First-principles data

In experiments on Te (P3121), the refractive index is 4.7979 (at 10600 nm, in the basal plane) and the refractive index is 6.246 (single crystal, at 10000 nm, along c, 298 K). According to r²SCAN shifted to the HSE06 gap + SOC, Te in P63mc, no. 186 has a real part of the refractive index at 589 nm with the electric field perpendicular to c of 3.61 and a refractive index at 589 nm for light polarized along c of 4.81.
According to r²SCAN shifted to the HSE06 gap + SOC, mercury zinc telluride (HgZn2Te3) in Cc, no. 9 has a refractive index at 589 nm at 16° to the c axis of 3.33, a b-axis refractive index at 589 nm of 3.39 and a principal refractive index at 589 nm (35° from a) of 3.39.
According to r²SCAN shifted to the HSE06 gap + SOC, BiWO4F in C2/m, no. 12 has a refractive index at 589 nm at 27° to the c axis of 1.95, a principal refractive index at 589 nm (45° from a) of 1.97 and a b-axis refractive index at 589 nm of 1.97.
At the r²SCAN shifted to the HSE06 gap level, LaAcPa2O8 in I-4m2 shows a real part of the refractive index at 589 nm with the electric field perpendicular to c of 2.21 and a refractive index at 589 nm for light polarized along c of 2.23.
At the r²SCAN shifted to the HSE06 gap level, LaSe2F in P-1, no. 2 shows a principal refractive index at 589 nm (18° from a) of 2.40, a refractive index at 589 nm in a direction 24° from the b axis of 2.69 and a refractive index at 589 nm at 35° to the c axis of 2.92.
At the r²SCAN shifted to the HSE06 gap level, bismuth magnesium fluoride (BiMgF5) in P21/c, no. 14 shows a refractive index at 589 nm at 38° to the c axis of 1.60, a b-axis refractive index at 589 nm of 1.60 and a principal refractive index at 589 nm (43° from a) of 1.63.
At the r²SCAN shifted to the HSE06 gap level, SrAlIO6 in P-31c, no. 163 shows a real part of the refractive index at 589 nm with the electric field perpendicular to c of 1.79 and a refractive index at 589 nm for light polarized along c of 1.75.
At the r²SCAN+rVV10 shifted to the HSE06 gap level, CsAs2Se4 in P-1 shows a refractive index at 589 nm in a direction 24° from the b axis of 2.87, a refractive index at 589 nm at 28° to the c axis of 4.30 and a principal refractive index at 589 nm (19° from a) of 4.41.
At the r²SCAN+rVV10 shifted to the HSE06 gap level, HfHSeI in R3m, no. 160 shows a real part of the refractive index at 589 nm with the electric field perpendicular to c of 3.10 and a refractive index at 589 nm for light polarized along c of 2.89.
According to r²SCAN+rVV10 shifted to the HSE06 gap, Ca3AsBr2Cl in P4/mmm, no. 123 has a real part of the refractive index at 589 nm with the electric field perpendicular to c of 2.26 and a refractive index at 589 nm for light polarized along c of 2.30.
According to r²SCAN shifted to the HSE06 gap, Cs3NaSi4 in Cmcm has a n (E ∥ a, λ = 589 nm) of 3.35, a b-axis refractive index at 589 nm of 3.27 and a refractive index at 589 nm for light polarized along c of 3.17.
According to r²SCAN+rVV10 shifted to the HSE06 gap, C7H8O2S in P21/c, no. 14 has a refractive index at 589 nm at 20° to the c axis of 1.69, a b-axis refractive index at 589 nm of 1.76 and a principal refractive index at 589 nm (41° from a) of 1.87.
At the r²SCAN shifted to the HSE06 gap level, protactinium tantalum oxide (PaTaO5) in C2/c, no. 15 shows a refractive index at 589 nm for light polarized along c of 2.11, a b-axis refractive index at 589 nm of 2.13 and a refractive index n at 589 nm for polarisation normal to (100) of 2.25.
At the r²SCAN+rVV10 shifted to the HSE06 gap level, C26H22Cl2IrN6 in P-1 shows a refractive index at 589 nm at 7° to the c axis of 1.24, a principal refractive index at 589 nm (45° from a) of 1.75 and a refractive index at 589 nm in a direction 37° from the b axis of 2.50.
At the r²SCAN+U shifted to the HSE06 gap level, Mn4OF8 in Cc, no. 9 shows a principal refractive index at 589 nm (27° from a) of 1.61, a b-axis refractive index at 589 nm of 1.76 and a refractive index at 589 nm at 31° to the c axis of 1.89.
At the r²SCAN+rVV10 shifted to the HSE06 gap level, C13H12Cl2O6Zn in P-1, no. 2 shows a refractive index at 589 nm in a direction 17° from the b axis of 1.66, a principal refractive index at 589 nm (33° from a) of 1.81 and a refractive index approximately perpendicular to (001) at a wavelength of 589 nm of 1.97.
According to r²SCAN+rVV10 shifted to the HSE06 gap, Mg(CH2N5)2·4H2O in P-1, no. 2 has a refractive index at 589 nm at 16° to the c axis of 1.49, a principal refractive index at 589 nm (27° from a) of 1.74 and a refractive index at 589 nm in a direction 57° from the b axis of 1.76.
At the r²SCAN shifted to the HSE06 gap level, Ag2AlBSe4 in I-4 shows a real part of the refractive index at 589 nm with the electric field perpendicular to c of 2.80 and a refractive index at 589 nm for light polarized along c of 2.73.
According to r²SCAN+rVV10 shifted to the HSE06 gap, Y3In3HfSe8 in R-3m has a real part of the refractive index at 589 nm with the electric field perpendicular to c of 3.22 and a refractive index at 589 nm for light polarized along c of 3.82.
According to r²SCAN+rVV10 shifted to the HSE06 gap, Cs2SrCaBi2 intermetallic in P-4m2, no. 115 has a real part of the refractive index at 589 nm with the electric field perpendicular to c of 3.22 and a refractive index at 589 nm for light polarized along c of 3.39.
According to r²SCAN shifted to the HSE06 gap + SOC, PbCu2SiS4 in P3221, no. 154 has a real part of the refractive index at 589 nm with the electric field perpendicular to c of 3.15 and a refractive index at 589 nm for light polarized along c of 3.24.
At the r²SCAN+rVV10 shifted to the HSE06 gap level, alfredopetrovite (Al2(SeO3)3·6H2O) shows a real part of the refractive index at 589 nm with the electric field perpendicular to c of 1.61 and a refractive index at 589 nm for light polarized along c of 1.64.
According to r2SCAN, Cu3Au-type TiPt3 (uniaxial [110] strain of -3%) (remark: doubtful: two programs disagree under PBEsol) has an index of refraction n for 589 nm light of 5.446.
According to r²SCAN+rVV10 shifted to the HSE06 gap, strontium tantalum sulfide (Sr17Ta10S42) in P1, no. 1 has a refractive index at 589 nm at 22° to the c axis of 2.54, a principal refractive index at 589 nm (40° from a) of 2.57 and a refractive index at 589 nm in a direction 39° from the b axis of 2.59.